Calculated properties

Calculations on a dilute Mn solute in B33 TiNi (Cmcm) with r2SCAN (remark: it replaces Ti) yield a ΔH_sol at saturation of 0.50 eV, a ΔV of -1.9 Å³ per solute atom and a solute magnetic moment of 3.7 Bohr magnetons. Calculations on an isolated Al impurity in AlB2-type yttrium diboride with r2SCAN (remark: it replaces B) yield a ΔH_sol at saturation of 1.73 eV, a ΔV of 13.3 Å³ per solute atom and a binding energy E_b of the most strongly bound adjacent solute–vacancy pair of 0.28 eV. With r2SCAN, we obtain for a dilute Al solute in YbAuIn (P-62m) (remark: it replaces In) a ΔH_sol at saturation of 0.14 eV and a ΔV of -6.9 Å³ per solute atom. With r2SCAN, we obtain for an isolated Sb impurity in cubic tantalum nitride (remark: it replaces Ta) a ΔH_sol at saturation of 4.27 eV and a ΔV of 13.8 Å³ per solute atom. With r2SCAN, we obtain for an isolated Nb impurity in D8m pentatungsten trisilicide (remark: it replaces W) a ΔH_sol at saturation of -0.15 eV and a ΔV of 2.3 Å³ per solute atom. With r2SCAN, we obtain for an isolated Hf impurity in α-IrSn₄ (remark: it replaces Sn) a ΔH_sol at saturation of 0.96 eV and a ΔV of -3.7 Å³ per solute atom. Calculations on an isolated Sc impurity in L12 Ni₃Pt (Pm3̄m) with r2SCAN (remark: it replaces Ni) yield a ΔH_sol at saturation of 1.69 eV, a ΔV of 7.6 Å³ per solute atom and a solute magnetic moment of -0.1 Bohr magnetons. Calculations on an isolated Co impurity in cubic TiV₃N₄ (Pm3̄m) with r2SCAN (remark: it replaces V) yield a ΔH_sol at saturation of 1.00 eV, a ΔV of -1.1 Å³ per solute atom and a solute magnetic moment of 2.1 Bohr magnetons. Calculations on a dilute Cu solute in HfTiN2 (P4/mmm) with r2SCAN (remark: it replaces Ti) yield a ΔH_sol at saturation of 1.39 eV and a ΔV of 1.0 Å³ per solute atom. Calculations on a dilute Ni solute in Zr2TaRu5Si2 (P4/mbm) with r2SCAN (remark: it replaces Ru) yield a ΔH_sol at saturation of 0.13 eV, a ΔV of -3.2 Å³ per solute atom and a solute magnetic moment of 0.4 Bohr magnetons. Calculations on a dilute Si solute in AlB2-type MnB2 (P6/mmm) with r2SCAN (remark: it replaces B) yield a ΔH_sol at saturation of 3.01 eV and a ΔV of 10.9 Å³ per solute atom. With r2SCAN, we obtain for a dilute Sn solute in Ti3Al (Pmmn) (remark: it replaces Al) a ΔH_sol at saturation of 0.08 eV and a ΔV of 5.3 Å³ per solute atom. Calculations on a dilute Au solute in Pt2Si (I4/mmm) with r2SCAN (remark: it replaces Pt) yield a ΔH_sol at saturation of 0.60 eV and a ΔV of 3.0 Å³ per solute atom. Calculations on an isolated Sn impurity in tetragonal molybdenum disilicide with r2SCAN (remark: it replaces Si) yield a ΔH_sol at saturation of 1.56 eV and a ΔV of 9.4 Å³ per solute atom. Calculations on an isolated Cr impurity in monoclinic NiPt₃Si₄ (P2₁/m) with r2SCAN (remark: it replaces Pt) yield a ΔH_sol at saturation of -0.04 eV, a ΔV of -3.9 Å³ per solute atom and a solute magnetic moment of 1.7 Bohr magnetons.